Computed values

- BaCrP₂O₇ (P1̄): r2SCAN+U root-mean-square displacement of Ba along one axis at 0 K 0.039 angstrom, root-mean-square displacement of Cr along one axis at 0 K 0.045 angstrom, root-mean-square displacement of P along one axis at 0 K 0.042 angstrom, root-mean-square displacement of O along one axis at 0 K 0.060 angstrom
- ordered Sb₂Se₂.₂₅S₀.₇₅ (P1̄), point defect Pt(Sb): the study of a defect (r2SCAN+rVV10, along one configuration coordinate) FWHM of the defect emission band at room temperature 0.32 eV, defect Huang-Rhys factor S 27.9
- CsAuSn₂ (Fd3̄m): r2SCAN ΔEf -0.32 eV/atom
- Ba3Cr2O8 (C2), neutral O vacancy, site 4c at 0.17 0.45 0.01, O-rich: r2SCAN+U ΔM_tot 2 μB